Computed values

crystal	symmetry	expt.	method	result
monoclinic SnCaS3	C2/c	SnCaS3 (orthorhombic, Pnma): band gap 1.72 eV (film)	HSE06	calculated direct gap Eg^dir 2.41 eV
shandite-type Sn2Ni3S2	-	-	r2SCAN	heat of formation -0.40 eV atom⁻¹
monoclinic PdFeLi2O4	P2/m	-	r2SCAN	mass density 5.23 g/cm³; cohesive energy 4.37 eV atom⁻¹
cubic GdCa3Sb3	P213	-	r2SCAN	heat of formation -1.27 eV atom⁻¹
zircon VScO4	-	-	r²SCAN+rVV10	frequency of the lowest-lying optic mode at the zone centre 95 cm⁻¹; highest Γ-point phonon frequency including LO–TO splitting 982 cm⁻¹; average polar-mode frequency ⟨ω⟩ 236 cm⁻¹
Ca4YO(BO3)3	Cm	density 3.31 g/cm³ (single crystal)	r2SCAN	mass density 3.29 g/cm³; energy above the convex hull of competing phases 2 meV atom⁻¹; cohesive energy 6.54 eV atom⁻¹
B32 InNa	-	-	PBEsol	DOS near EF (about ±0.2 eV) 0.233 states/eV per atom; average electron speed at the Fermi level 7.466 10⁵ m/s; Hill shear modulus 13.14 GPa; Young's modulus (Voigt–Reuss–Hill average) 33.77 GPa; elastic stiffness constant C11 34.60 GPa; elastic stiffness constant C12 21.91 GPa
orthorhombic Ni3Mn2ScSb3	Imm2	-	r2SCAN	heat of formation -0.54 eV atom⁻¹